r²SCAN gives SrPd2In in Pmma an average Sr Bader charge of 1.36 e, an average Pd Bader charge of -0.61 e and an average In Bader charge of -0.15 e.

r²SCAN gives Fe3Mo3Pt2 in R32 (remark: doubtful: it relaxed to a cell whose proportions differ from the given one's by over 8%) a wavenumber of the lowest-lying optical phonon at the Brillouin zone centre (negative if imaginary) of 81.89 cm-1.